Mg2In2S5 in P-3m1
functional: DFT (r2SCAN)
hydrogenic donor binding energy: 33.9 meV
aB* of a hydrogen-like donor: 20.3 Å
total (electronic + ionic) dielectric constant ε0 for screening of a point charge: 10.5